With HSE03, we obtain for tetragonal Ni1 Pd2 (space group I4/mmm) (ferromagnetic (110) planes stacked antiferromagnetically) a calculated E$_{gap}$ of 0.0 eV. With WC, we obtain for orthorhombic Cd1 Cl4 Na2 (space group Cmmm) a heat of formation of -1.6 eV per atom. Calculations on hole-type charge carriers in tetragonal Ge1 Te1 Zr1 (space group P4/nmm) with HSE06 with spin–orbit coupling yield a maximum PF/τ at 900 K of 0.89 ×10¹⁰ W/(m K² s). Calculations on C14 TaCo$_2$ (uniaxially strained by +3% along [11-20]) with SevenNet-l3i5 (machine-learned potential) yield a strain energy per atom of 7.121 meV/atom and a stress along the uniaxial loading direction (positive for tension) of 5.968 GPa. Calculations on cubic Ba2 Fe1 O6 Rh1 (space group Fm-3m) with r2SCAN+U yield a DOS(E$_F$) of 0.29 per eV per atom. Calculations on GaCrWO6 (space group P42nm) (at 600 K) with r2SCAN+U yield a frequency ω at which the normalized cumulative κ$_L$ reaches 50% of 66 cm-1 and a frequency ω at which the normalized cumulative κ$_L$ reaches 90% of 218 cm-1. With r2SCAN+rVV10, we obtain for rhombohedral Br1 H1 Te1 Zr1 (space group R3m) a mean net atomic charge of Zr from Bader analysis of 1.85 e, a mean net atomic charge of H from Bader analysis of -0.57 e, a mean net atomic charge of Te from Bader analysis of -0.67 e and a mean net atomic charge of Br from Bader analysis of -0.62 e. With r²SCAN, we obtain for monoclinic P1 Rh1 Sb1 (space group P2$_1$/c) a Fröhlich coupling constant α for holes of 0.136, a h⁺ polaron binding energy of 4.4 meV, a hole effective mass including the polaron correction of 0.31 m₀ and an average LO phonon energy of 32 meV. Calculations on monoclinic As1 Cd1 P1 Sn1 (space group Cc) with HSE06 yield a calculated E$_{gap}$ of 0.7 eV. Calculations on Ba2Ni5Sn4 (space group C2/m) with r²SCAN yield a V$_{zz}$(Ba) of -4.11 ×10²¹ V/m², an asymmetry parameter of the electric field gradient at Ba of 0.58, a Ba quadrupolar coupling magnitude of 23.5 MHz and a highest NQR transition frequency for Ba of 12.4 MHz. Calculations on tetragonal inverse spinel Mg$_2$SnO$_4$ (absolute temperature 600 K) with r²SCAN yield a frequency at 50% cumulative lattice thermal conductivity for 100 nm grains of 79 cm-1 and a frequency at 90% cumulative lattice thermal conductivity for 100 nm grains of 212 cm-1. Calculations on hexagonal Al1 I3 O9 (space group P6$_3$) (absolute temperature 300 K) with r²SCAN yield a κ$_L$ along a of 2.2 W/m·K, a lattice thermal conductivity along the b axis of 2.2 W/m·K and a κ$_{lat}$ (c axis) of 2.2 W/m·K. Calculations on the (20-1) face of monoclinic Cr5 S8 (space group C2/m) (outermost layer a half-occupied layer of Cr, subsurface 3 S) with r²SCAN yield a perpendicular relaxation of the outermost chromium atoms away from the slab's central plane of -0.38 Å. Calculations on tetragonal As1 Ba1 F1 Ru1 (space group P4/nmm) with r²SCAN yield a reflectivity at 450 nm of 30 %, a reflectivity at 550 nm of 39 %, a reflectivity at 633 nm of 47 % and a reflectivity at 650 nm of 45 %. Calculations on melt-quenched amorphous Zn$_{23.5}$Si$_{12.3}$Ge$_{5.3}$O$_{58.8}$ with r2SCAN+rVV10 (remark: a learned potential made the glass) yield an amorphous limit of thermal conductivity (Cahill–Pohl) at 300 K of 0.96 W/m·K, a high-temperature minimum thermal conductivity (Cahill model) of 1.1 W/m·K, a longitudinal acoustic (LA) sound velocity v$_{LA}$ of 5.10 km/s and a shear wave velocity of 2.71 km/s. Calculations on orthorhombic Nb2 Rh1 V1 (space group Ama2) with r²SCAN yield a free-carrier plasma energy without interband screening of 3.64 eV, a lowest bare plasma energy over all polarisations of 3.56 eV, an energy of the lowest plasmon mode of 10.50 eV, a plasmonic quality factor −ε$_1$/ε$_2$ at 633 nm of 0.19, an absorptance averaged over the solar spectrum in the opaque limit of 32 % and a visible transmittance T$_{vis}$ at a film thickness of 10 nm of 11 %. Calculations on Sb on Sn's site in AgCuZnSnSe4 (space group I-4) with HSE06 yield a (+/0) donor level above the valence band of 0.51 eV and a (+/0) donor level below the conduction band of 0.28 eV. Calculations on orthorhombic F2 Rb1 Tl1 (space group Pmma) (4/4 SL) with r2SCAN+rVV10 yield a CBM effective mass of 0.51 m₀. With PBEsol, we obtain for trigonal Al1 Mn8 Ti3 (space group P3m1) a heat of formation of -0.3 eV per atom. Calculations on tetragonal Cu2 Dy1 Gd1 O2 S2 (space group P4mm) with r²SCAN yield a heat of formation of -2.2 eV per atom. With r²SCAN, we obtain for CaYNi4Sn2 (space group P-6m2) a width of the hyperbolic region of 0.00 eV and an average interband ε₂ between 800 and 2500 nm of 13. Calculations on SrTiO3 (space group R-3) (+3% biaxial strain in the (10-10) plane, other dimensions held) with r²SCAN yield a lowest ω$_{opt}$(Γ) (< 0 if imaginary) of 118.6 cm-1, an average ε$_∞$ of 4.220 and a direction-averaged n(0) of 2.054. In the lab, unstrained SrTiO3 (Pm-3m) shows a refractive index of 2.41 (visible light). In the lab, unstrained SrTiO3 (perovskite, Pm-3m) shows an electronic permittivity of 5.2. Calculations on the (11-26) surface of Ti3ON (space group R3c) with r²SCAN yield a surface energy σ of 2.2 J/m^2. With r2SCAN with HSE06 band edges, we obtain for Li$_{\mathrm{Ag}}$ in monoclinic Ag2 O3 Se1 (space group P2$_1$/c) (Wyckoff 4e, x = 0.22, y = 0.75, z = 0.1, equilibrated with the competing phases the compound would decompose into) an energy of defect formation with the Fermi level at the gap centre of 0.23 eV. With PET-MAD-S 1.6+D3(BJ) (machine-learned potential), we obtain for rhombohedral Ba1 O8 S2 Sr1 (space group R-3) (under 5 GPa pressure) a lowest ω$_{opt}$(Γ) (< 0 if imaginary) of 23.18 cm-1. Calculations on orthorhombic Au1 Ge3 Y2 (space group Fmmm) with r²SCAN yield a reflectivity at 450 nm of 50 %, a reflectivity at 550 nm of 57 %, a reflectivity at 633 nm of 54 % and a reflectivity at 650 nm of 54 %. With r²SCAN, we obtain for Sr2Au4Zn5 (space group Fmmm) a resistivity–mean free path product along the worst axis of 19.7 ×10⁻¹⁶ Ω m². Calculations on trigonal Ce2 N1 O1 Se1 (space group P3m1) with r²SCAN yield a small-sphere absorption in water over the 400–700 nm range of 8.5 μm²/μm³ and a small-sphere absorption in water over the 700–1350 nm range of 1.0 μm²/μm³. Calculations on Li2MnSn3O8 (space group R-3m) with r2SCAN+U yield a V$_{zz}$(Li) of 0.073 ×10²¹ V/m², an asymmetry parameter of the electric field gradient at Li of 0.00, a Li quadrupolar coupling magnitude of 0.070 MHz, a highest NQR transition frequency for Li of 0.035 MHz, a V$_{zz}$(Mn) of -2.96 ×10²¹ V/m² and an asymmetry parameter of the electric field gradient at Mn of 0.00. Calculations on rhombohedral C2 Mg1 Na2 O6 (space group R-3) with r²SCAN yield an O quadrupolar coupling magnitude of 7.85 MHz and a highest NQR transition frequency for O of 2.08 MHz. With HSE06+D3(BJ), we obtain for trigonal Pt2 S4 Se2 Sn1 (space group P3m1) (uniaxially strained by -1.5% along [1-100]) an atomic volume of 19 Å^3/atom. With r²SCAN, we obtain for monoclinic As4 Ni1 Pd5 (space group C2/m) a width of the hyperbolic region of 0.00 eV and an average interband ε₂ between 800 and 2500 nm of 50.